Computed values

We ran PBEsol on antiperovskite Sc3BIn (space group Pm-3m) and found that its unit-cell volume is 99.82 Å³ and its number of formula units Z is 1.
We ran PET-OMat-S (machine-learned potential) on SiW (space group P4/nmm) and found that its unit-cell volume (Z = 2) is 56.99 Å³.
We ran PBEsol on Fe2NiGa (space group I4/mmm) and found that its unit-cell volume (8 atoms) is 90.74 Å³ and its volume per atom is 11.34 Å³.
When Nb12Pt2AgAl (space group P2/m) is calculated with LAK, the unit-cell volume is 294.8 Å³, the number of atoms in the cell is 16 and the volume per atom is 18.42 Å³.
When KBe2(BO3)F2 (space group R-3c) is calculated with r2SCAN+rVV10, the unit-cell volume (hexagonal axes, 54 atoms) is 604.3 Å³ and the volume per atom is 11.19 Å³.
We ran r2SCAN on MgLi2PbS4 (space group I-42m) and found that its unit-cell volume (16 atoms) is 365.1 Å³.
When Ni2AuAg (space group C2/m) is calculated with PBE, the unit-cell volume (Z = 2) is 116.3 Å³.
We ran r2SCAN on CsRbNa2SeS (space group Pm) and found that its unit-cell volume is 368.7 Å³, its number of formula units Z is 2 and its volume per atom is 30.73 Å³.
When Au (space group Fm-3m) is calculated with PET-OMAD-S (machine-learned potential), the unit-cell volume (4 atoms) is 67.75 Å³.
We ran r2SCAN on KLiSnF6 (space group P-31c) and found that its unit-cell volume (Z = 2) is 281.2 Å³.
When rutile-type ZrO2 (space group P42/mnm) is calculated with HSE06, the unit-cell volume is 76.50 Å³ and the number of atoms in the cell is 6.
We ran PET-OMat-S (machine-learned potential) on La2Mg17 (space group R-3m) and found that its unit-cell volume (hexagonal axes) is 1412 Å³ and its number of formula units Z is 3.